DFT-r2SCAN run on CdZn3N2Cl2 (Pc) finished: total spin moment per formula unit = 0.00 μB
DFT-r2SCAN run on NpCo2B6 (Immm) finished: total spin moment per formula unit = 0.00 μB
r2SCAN+rVV10 run on As2SO4F4 (P-4) finished: total spin moment per formula unit = 0.00 μB
r2SCAN+D4 run on Hg2OCl2 (P21/c) finished: total spin moment per formula unit = 0.00 μB
DFT-r2SCAN run on CaZn2F6 (P-31m, no. 162) finished: total spin moment per formula unit = 0.00 μB
AM05 run on Mn3AlC (Pm-3m, no. 221) (remark: other calculations of this phase find no net moment) finished: total spin moment per formula unit = 3.99 μB
r2SCAN+U run on CsCuO2 (R-3, no. 148) finished: total spin moment per formula unit = 0.00 μB
r2SCAN+rVV10 run on NaMg3InTe5 (C222_1, no. 20) finished: total spin moment per formula unit = 0.00 μB
DFT-r2SCAN run on Sc5FeS6 (P-31m, no. 162) (remark: not the ground state) finished: total spin moment per formula unit = 2.18 μB
DFT-HSE06 run on CrCuTe4 (P2/m, no. 10) (remark: other calculations of this phase find no net moment) finished: total spin moment per formula unit = 3.04 μB
r2SCAN+rVV10 run on Li5Ga11Sb6SiSe9S3 (P1) finished: total spin moment per formula unit = 0.00 μB
DFT-r2SCAN run on WCoB2 (Pnma, no. 62) finished: total spin moment per formula unit = 0.00 μB